Simulation summary

- monoclinic Bi₃GeVMoO₁₂ (Cc, monoclinic): HSE06 theoretical bandgap 3.63 eV
- orthorhombic NpAc₃O₇ (Cmcm, orthorhombic): r²SCAN magnitude of the Np spin magnetic moment with spin-orbit coupling 1.68 Bohr magnetons, total spin magnetic moment with spin-orbit coupling 1.85 μB per formula unit
- hexagonal Sn₂In₃Rh₆B₂ (P6̄2m, hexagonal), Mössbauer signal from 119Sn nuclei: r²SCAN Sn isomer shift relative to CaSnO₃ or SnO₂ 1.88 mm/s, QS(Sn) -0.84 mm/s, principal component of the electric field gradient at the tin site 10.1 ×10²¹ V/m², Sn quadrupolar asymmetry parameter ηQ 0.00
- chalcopyrite magnesium silicon arsenide: r²SCAN electron effective mass 0.35 m_0